Calculated properties

CS2 (space group P63/mmc) | HSE06 (remark: doubtful: it includes the strain energy of another functional's geometry) | formation energy per atom: 2.01 eV atom⁻¹
V2W5Mo5 (space group C2/m) | r2SCAN | average net Bader charge per V atom: 0.79 e | average net Bader charge per W atom: -0.29 e | average net Bader charge per Mo atom: -0.03 e